DFT results

* Ge4SnSe2Te3 (space group R-3m): DFT-r2SCAN ΔEf -0.1 eV per atom
* IrCa2Si2 (space group C2/m): DFT-r2SCAN shear modulus μ 52.3 GPa, Young's modulus 127 GPa, ν 0.21, ρ 5.33 g cm⁻³, bulk modulus 69.3 GPa, AU 0.66
* Cd2RbBO3Cl2 (space group R32): DFT-PBEsol θD^el 185.3 K
* La2NiPdN (space group P4/mmm): DFT-r2SCAN average Bader volume of La 21.4 Å³, average Bader volume of Ni 16.2 Å³, average Bader volume of Pd 27.8 Å³, average Bader volume of N 12.0 Å³